DFT results

Crystal, Symmetry, System, Theory, Zero-phonon transition energy for electron capture by the q = -3 defect [eV], "Lattice reorganization energy λ (e⁻ capture, initial q = -3) [eV]", Mean energy of the phonons coupled to electron capture by a center of charge -3 [meV], Lower-bound Huang-Rhys factor for capture of an electron by the defect with charge -3, Classical barrier for electron capture by multiphonon emission at a center of charge -3 [eV], Emission peak energy for radiative electron capture in charge state -3 [eV]
bridgmanite (magnesium metasilicate), Pnma, Si monovacancy (VSi), r²SCAN with HSE06 band edges, 4.88, 1.76, 80, 22.0, 1.38, 3.12